Simulation summary

[r2SCAN] Ru2Si [Pnma], absolute temperature 600 K (remark: metallic, and in good metals electrons carry most of the heat; by r2SCAN, their part is 19 W/(m K) at 300 K; the lattice part leaves out scattering by electrons, so may be too high): lattice heat conductivity = 4.0 W m⁻¹ K⁻¹, lattice thermal conductivity without isotope scattering = 4.0 W m⁻¹ K⁻¹, lattice contribution to the thermal conductivity with 100 nm grains = 3.2 W m⁻¹ K⁻¹, lattice contribution to the thermal diffusivity = 1.3 mm²/s, C_V/V = 3.10 MJ/(m³ K), specific-heat-weighted anharmonic phonon linewidth in percent of frequency = 2.8
[r2SCAN] Sc4CoAl [F-43m]: mean Bader basin volume V_Bader of Sc = 14.6 Å3, mean Bader basin volume V_Bader of Co = 30.0 Å3, mean Bader basin volume V_Bader of Al = 29.4 Å3
[HSE06] CaSc2ZrO6 [R3], at 5 GPa: calculated E_g = 6.15 eV
[r2SCAN] CeYCu2O2Te2 [P4mm]: effective mass of electrons in the (001) plane = 0.92 m_0